Computed values

According to r2SCAN+rVV10, ordered TaTe0.5Se1.5 in P-6m2 has a magnetic moment of 0.26 Bohr magnetons per atom.

According to HSE06, MnFe4Pt3 in Pm (+2% biaxial strain in the (001) plane, other dimensions held) has a magnetic moment of 0.00 Bohr magnetons per atom.

At the r2SCAN level, K2YO2 in P-3m1 shows a magnetic moment of 0.00 Bohr magnetons per atom.

At the r2SCAN level, La3B2 in C2/m (remark: the magnetic order is undecided) shows a magnetic moment of 0.00 Bohr magnetons per atom.

At the r2SCAN level, PtFe2CoNi in P4mm shows a magnetic moment of 1.75 Bohr magnetons per atom.

According to r2SCAN+rVV10, Tl3TaSe2S2 in Fmm2 has a magnetic moment of 0.00 Bohr magnetons per atom.

At the r2SCAN+rVV10 level, ordered Cd0.5Zn0.5Sb in P2_12_12_1 shows a magnetic moment of 0.00 Bohr magnetons per atom.

At the r2SCAN+rVV10 level, CaFeBiHfO6 in R3 (remark: not the ground state) shows a magnetic moment of 0.50 Bohr magnetons per atom.

At the PBEsol level, Cs5V2Se6 in C2/m (remark: the magnetic order is undecided) shows a magnetic moment of 0.08 Bohr magnetons per atom.

At the rMS-RPBEl level, WHfMoO6 in P312 shows a magnetic moment of 0.22 Bohr magnetons per atom.

At the r2SCAN level, Mg5Ta3N8 in R-3m shows a magnetic moment of 0.00 Bohr magnetons per atom.

According to r2SCAN+rVV10, GeV2S7 in P1 (remark: the magnetic order is undecided) has a magnetic moment of 0.20 Bohr magnetons per atom.